First-principles data

According to DFT (LDA), tetragonal La2O2BrI (space group P4mm, no. 99) has a cell volume of 132.8 Å³, a number of atoms in the cell of 6 and a volume per atom of 22.14 Å³.
At the DFT (LDA) level, monoclinic PbCdSTe (space group Cm, no. 8) shows a volume of the unit cell (Z = 4) of 409.0 Å³.